DFT results

Formula; Space group; Functional; Result
FePt3Zn; #15; DFT-r2SCAN; net magnetic moment 0.8 μB/atom
Ti6Ir5Cu; Cmmm; DFT-r2SCAN; "wavelength (dip in reflectance) 470 nm; reflectance (dip in reflectance) 48 %"